According to r2SCAN+U, RbTl2PuCl6 (space group P21/c) has a calculated band gap of 2.04 eV.